LiTl3Te2S6 (C2/m) / DFT (r2SCAN) / energy separation ΔE to the next valence band: 0.72 eV